Computed values

1. A-site-ordered perovskite YCu₃Cr₄O₁₂, temperature: 300: Boltzmann equation in PET-OMat, on a structure that the potential relaxed and DFT didn't (remark: without scattering by spins) mean lattice thermal conductivity at 300 K by the Boltzmann equation in a learned potential 5.90 W/(m K), lattice thermal conductivity in its best direction at 300 K by the Boltzmann equation in a learned potential 5.90 W/(m K), lattice thermal conductivity in its worst direction at 300 K by the Boltzmann equation in a learned potential 5.90 W/(m K), ratio of the best direction's lattice thermal conductivity to the worst's at 300 K by the Boltzmann equation in a learned potential 1.00, mean lattice thermal conductivity with one isotope of each element at 300 K by the Boltzmann equation in a learned potential 5.93 W/(m K), lattice thermal conductivity along a at 300 K by the Boltzmann equation in a learned potential 5.90 W/(m K)
2. trigonal Ba₅Ta₄O₁₅ in P3̄m1, No. 164, temperature: 300: Boltzmann equation in PET-MAD, on a structure that the potential relaxed and DFT didn't mean lattice thermal conductivity at 300 K by the Boltzmann equation in a learned potential 3.60 W/(m K), lattice thermal conductivity in its best direction at 300 K by the Boltzmann equation in a learned potential 4.25 W/(m K), lattice thermal conductivity in its worst direction at 300 K by the Boltzmann equation in a learned potential 2.31 W/(m K), ratio of the best direction's lattice thermal conductivity to the worst's at 300 K by the Boltzmann equation in a learned potential 1.84, mean lattice thermal conductivity with one isotope of each element at 300 K by the Boltzmann equation in a learned potential 3.70 W/(m K), mean width of the phonons, as a share of their frequency, at 300 K by the Boltzmann equation in a learned potential 1.88 %
3. BaGa2As2 in P63/mmc, temperature: 300: Boltzmann equation in PET-MAD, on a structure that the potential relaxed and DFT didn't mean lattice thermal conductivity at 300 K by the Boltzmann equation in a learned potential 4.84 W/(m K), lattice thermal conductivity in its best direction at 300 K by the Boltzmann equation in a learned potential 5.21 W/(m K), lattice thermal conductivity in its worst direction at 300 K by the Boltzmann equation in a learned potential 4.10 W/(m K), ratio of the best direction's lattice thermal conductivity to the worst's at 300 K by the Boltzmann equation in a learned potential 1.27, mean lattice thermal conductivity with one isotope of each element at 300 K by the Boltzmann equation in a learned potential 4.89 W/(m K), mean width of the phonons, as a share of their frequency, at 300 K by the Boltzmann equation in a learned potential 1.40 %